DFT results

| crystal | symmetry | case | measured | functional | result |
|---|---|---|---|---|---|
| AgMg(110) on ZrO2(−111) (baddeleyite structure) | - | - | - | r2SCAN+rVV10 with HSE06 band edges | φ<sub>Bn</sub> 1.06 eV |
| Ta2V3Mn | R-3m | - | - | PBEsol | ρ 11.15 g/cm^3; formation energy with respect to competing phases -55 meV/atom; total density of states (TDOS) at E<sub>F</sub> 0.44 per eV per atom |
| PbS (lead sulfide) | P6<sub>3</sub>mc | at 300 K | PbS (galena, Fm-3m): thermal conductivity = 2.3 W/(m K) | r2SCAN+rVV10 | κ<sub>L</sub>,a 1.5 W/(m K); κ<sub>L</sub> along b 1.5 W/(m K); κ<sub>lat</sub> (c axis) 2.0 W/(m K) |
| AlB2-type MgB2 | P6/mmm | electrons | - | HSE06 + spin-orbit coupling | S (300 K, doping 1e+18 cm⁻³) 3 uV/K; S (300 K, doping 1e+19 cm⁻³) 3 uV/K; S (300 K, doping 1e+20 cm⁻³) 3 uV/K; S (300 K, doping 1e+21 cm⁻³) 3 uV/K |
| film of cubic Al(100) on orthorhombic OsP<sub>2</sub>(101) | - | - | - | r2SCAN+rVV10 | minimum distance across the interface d<sub>min</sub> 2.30 Å; potential step due to the interface dipole -0.344 eV |
| CuSb<sub>2</sub>F<sub>12</sub> (copper(II) hexafluoroantimonate) | P-1 | - | - | r2SCAN+rVV10 | nearest-neighbour Sb–F distance 1.85 Å; nearest-neighbour Cu–F distance 1.91 Å |
| Si5O(PO4)6 | R-3 | - | - | r2SCAN | mean coefficient of linear thermal expansion at 1000 K 6.4 ppm/°C; mean coefficient of linear thermal expansion at 1300 K 6.6 ppm/°C |
| monolayer WSi<sub>2</sub>N<sub>4</sub> supported on Sc(10-10) | - | - | - | r2SCAN+rVV10 | unrelaxed W<sub>sep</sub> 0.380 J/m2; vertical separation d<sub>z</sub> at the interface 2.657 Å; contact work function 3.662 eV; vacuum level with the sheet relative to that without it -0.745 eV |
| AgTl<sub>4</sub>Na<sub>3</sub>I<sub>8</sub> | R-3m | - | - | r2SCAN+rVV10 | energy above hull (E<sub>hull</sub>) 33 meV/atom; atomisation energy per atom 2.65 eV/atom; ρ 5.74 g/cm^3; energy of formation including the spin-orbit interaction -0.873 eV/atom |
| Ga<sub>2</sub>YLa<sub>2</sub> | C2/m | - | - | r2SCAN | lanthanum 5d occupation number per atom 2.1; normalized first moment of the occupied La 5d projected density of states about E<sub>F</sub> -1.29 eV; lanthanum 4f occupation number per atom 0.1; normalized first moment of the occupied La 4f projected density of states about E<sub>F</sub> -0.86 eV; yttrium 4d occupation number per atom 1.9; normalized first moment of the occupied Y 4d projected density of states about E<sub>F</sub> -1.33 eV |
| (NO2)TaF6 | Cmmm | - | - | r2SCAN+rVV10 | energy above hull (E<sub>hull</sub>) 0.0 meV/atom; atomisation energy per atom 4.80 eV/atom; ρ 4.35 g/cm^3; energy of formation including the spin-orbit interaction -2.379 eV/atom |
| InIr<sub>2</sub>Y<sub>4</sub>Ge<sub>4</sub> | C2/m | - | - | r2SCAN | optical dielectric constant (real part, 633 nm) 6.5; dielectric loss factor ε″ at 633 nm wavelength 19 |
| SrCa2Sn4 | C2/c | - | - | r2SCAN | Ca quadrupolar coupling constant C<sub>Q</sub> (absolute value) 0.557 MHz; highest-frequency Ca NQR line 0.119 MHz |
| CaHfO<sub>3</sub> (calcium hafnate) | P4mm | - | - | r2SCAN | high-frequency dielectric constant 3.88; ε<sub>ionic</sub> 37.1; refraction index 1.97; linear birefringence 0.034; optical reflectivity at photon energies below E<sub>g</sub> 0.107; electronic contribution to the polarizability 8.08 Å³ per formula unit |
| CrTi<sub>3</sub>C<sub>2</sub>As<sub>2</sub> | P3m1 | - | - | r2SCAN | orbital-resolved DOS at E<sub>F</sub> for Ti 3d (eV⁻¹ per Ti atom) 0.65; orbital-resolved DOS at E<sub>F</sub> for Cr 3d (eV⁻¹ per Cr atom) 0.62; orbital-resolved DOS at E<sub>F</sub> for C 2p (eV⁻¹ per C atom) 0.088; orbital-resolved DOS at E<sub>F</sub> for As 4s (eV⁻¹ per As atom) 0.012; orbital-resolved DOS at E<sub>F</sub> for As 4p (eV⁻¹ per As atom) 0.23 |
| Sr4GeN4 | C2/c | - | - | r2SCAN shifted to the HSE06 gap | calculated absorption onset relative to the band gap 0.45 eV; direct absorption onset at α = 10 μm⁻¹ 2.92 eV; α<sub>direct</sub> at λ = 589 nm 0.0092 per μm; photovoltaic efficiency limit of a 0.5 μm film from direct optical transitions 11.9 % |